Formula & Space group & Method & Result \\
\hline
Zr2S2SeTe & P3m1 & rev-vdW-DF2 & volume of the unit cell 151.9 Å³; number of atoms in the cell 6 \\
Sr2RhPuO6 & P21/c & r2SCAN meta-GGA & volume of the unit cell 271.8 Å³; number of formula units Z 2 \\
CoH & P6$_3$/mmc, #194 & r2SCAN meta-GGA & volume of the conventional unit cell (Z = 2) 25.00 Å³; volume per atom 6.250 Å³ \\
NiMn2O4Br & P4/nmm & DFT (PBE) & unit cell volume 260.2 Å³; number of formula units Z 2 \\
SnGaFe$_4$Os$_2$ & Amm2, #38 & DFT (PBEsol) & cell volume (16 atoms) 213.4 Å³ \\
La$_2$Si$_3$ & Imm2, #44 & optB88-vdW & unit-cell volume 251.3 Å³; number of atoms in the cell 10 \\
Al$_2$Ga$_5$P$_5$Sb$_2$ & R3m, #160 & DFT (PBEsol) & cell volume (hexagonal axes) 945.7 Å³; number of atoms in the cell 42; volume per atom 22.52 Å³ \\
hexagonal GaPtMn & - & rVV10 & volume of the unit cell (Z = 2) 92.40 Å³ \\
AgCuSr$_2$ & Amm2, #38 & r2SCAN meta-GGA & unit cell volume (8 atoms) 239.9 Å³ \\
CuAgNiCo & Pmm2, #25 & r2SCAN meta-GGA & unit cell volume (Z = 1) 50.79 Å³; volume per atom 12.70 Å³ \\
GaPtLiNa & F$\bar{4}$3m, #216 & r2SCAN+rVV10 & cell volume (16 atoms) 245.0 Å³ \\
Ca$_4$AsTe$_2$Cl & P2/m, #10 & r2SCAN+rVV10 & volume of the unit cell 230.9 Å³; number of atoms in the cell 8 \\
V$_2$CaO$_6$ & C2/m, #12 & DFT-LDA & unit cell volume (18 atoms) 236.0 Å³ \\
FeCo$_2$Si & Fm$\bar{3}$m, #225 & vdW-DF-cx & cell volume (16 atoms) 172.5 Å³ \\
OsZrP & P$\bar{6}$2m, #189 & DFT (PBEsol) & conventional cell volume 135.6 Å³; number of atoms in the cell 9; volume per atom 15.07 Å³ \\
AlWO$_4$ & C2/m, #12 & DFT (PBEsol) & cell volume V 238.7 Å³; number of atoms in the cell 24 \\